P42/mnm MoO2(100) on Pnma SrCO3(100) / r2SCAN+rVV10 with HSE06 band edges (remark: this method failed a lab check: a barrier's change between two metals on one substrate) / electron barrier 2.83 eV / hole barrier 3.57 eV